DFT results

Crystal, Space group, Method, Density of states within about 0.2 eV of the Fermi energy [states/eV per atom]
cubic Cu3 N1 Zn1, Pm-3m, DFT (LDA), 0.418